Calculated properties

* B4SbAsP2 [Pm], +4.5% shear strain between [010] and [001]: MACE-MPA-0 (machine-learned potential) strain-induced change in total energy 4.587 meV atom⁻¹, τ_shear 2.370 GPa
* BaY2CoO5 (barium yttrium cobalt oxide) [Pnma]: r²SCAN+U shifted to the HSE06 gap direct-transition absorption onset at α = 1 × 10⁴ cm⁻¹ 4.09 eV, calculated optical absorption onset relative to E_g 0.43 eV, direct-transition absorption onset at α = 10 × 10⁴ cm⁻¹ 5.36 eV, direct contribution to the absorption coefficient at 589 nm 0.00 per μm, ideal solar cell efficiency for a 0.5 μm thick absorber with direct absorption only 0.0 %
* intermetallic Y2Ga2Al [C2/m]: r2SCAN plasma frequency 2.31 eV, rms Fermi velocity ⟨v_F²⟩^(1/2) 3.08 ×10⁵ m/s, ρ_0λ product 31.4 ×10⁻¹⁶ Ω m², ω_p,min 2.26 eV, largest principal plasma frequency 2.36 eV, ρλ product along the best axis 28.4 ×10⁻¹⁶ Ω m²
* Ca2Sb2S5 [P21/c], Sb on S's site, site 4e at 0.12 0.19 0.06, in the growth that favours it most: r²SCAN+rVV10 with HSE06 band edges formation energy (E_F = E_g/2) 2.23 eV
* Cs3Pa2O5F2 [I4/mmm]: r2SCAN N(E_F) with SOC 0.90 per eV per atom
* Li3Co4O8 (lithium cobalt oxide) [R-3m]: r²SCAN+U shortest Co–O bond length 1.87 angstrom, shortest Li–O bond length 2.09 angstrom
* Sr5Sb3F [I4/mcm]: r²SCAN+rVV10 Pugh's ductility index (B/G) 1.48, longitudinal elastic wave velocity (v_l) 3.87 km/s, transverse wave speed c_T 2.31 km/s, v_m 2.55 km/s, T_D 238 K, minimum lattice thermal conductivity κ_min 0.46 W m-1 K-1
* InF [P4/nmm]: r²SCAN+rVV10 V/N 18.4 Å³ per atom